Computed values

We ran HSE06 with spin–orbit coupling on holes in monoclinic CsAu2F7 (cesium gold fluoride) (space group #15) (remark: The holes are so heavy that they may hop rather than move in bands, which the calculation assumes) and found that its Seebeck coefficient at 900 K (doping 1e+18 per cm³) is 806 μV/K, its Seebeck coefficient at 900 K (doping 1e+19 per cm³) is 607 μV/K, its Seebeck coefficient at 900 K (doping 1e+20 per cm³) is 409 μV/K and its Seebeck coefficient at 900 K (doping 1e+21 per cm³) is 210 μV/K.
We ran HSE06 with spin–orbit coupling on holes in takedaite (B2Ca3O6) and found that its Seebeck coefficient at 900 K (doping 1e+18 per cm³) is 780 μV/K, its Seebeck coefficient at 900 K (doping 1e+19 per cm³) is 581 μV/K, its Seebeck coefficient at 900 K (doping 1e+20 per cm³) is 383 μV/K and its Seebeck coefficient at 900 K (doping 1e+21 per cm³) is 189 μV/K.